DFT results

Q: What does r2SCAN+rVV10 give for C₄₀H₂₄CuN₆O₆ in No. 2?
A: The theoretical band-gap energy is 1.65 eV.

Task: estimate the r2SCAN result for La4Pd12P in I4mm.
Answer: theoretical band-gap energy 0.00 eV

Task: estimate the HSE06 result for Fr₂NaDyBr₆ in No. 225 (remark: 4f levels left out).
Answer: theoretical band-gap energy 5.56 eV

Task: estimate the HSE06 result for Ag₂In₂SnS₆ in No. 12.
Answer: theoretical band-gap energy 1.58 eV

Q: What does optB88-vdW give for Cu₃Al₅ in No. 12 (under 16 GPa pressure)?
A: The theoretical band-gap energy is 0.00 eV.

Task: estimate the r2SCAN result for Ti6TaZn5 in Immm.
Answer: theoretical band-gap energy 0.00 eV

Task: estimate the RS-DDH result for C₄H₅N₃O₂ in No. 1 (under 1.5 GPa pressure).
Answer: theoretical band-gap energy 4.44 eV

Task: estimate the HSE06 result for LiGaI₄ in No. 14.
Answer: theoretical band-gap energy 3.41 eV

Q: What does r2SCAN give for Y₄Co₄Al in No. 12?
A: The theoretical band-gap energy is 0.00 eV.

Task: estimate the HSE06+D3 result for Y2Te3 in Immm.
Answer: theoretical band-gap energy 0.90 eV

Q: What does HSE06 give for BaSrBi₁₀ in No. 12 (under +6.75% shear between [010] and [100])?
A: The theoretical band-gap energy is 0.00 eV.

Q: What does r2SCAN give for TiSi₅O₁₂ in No. 5?
A: The theoretical band-gap energy is 4.99 eV.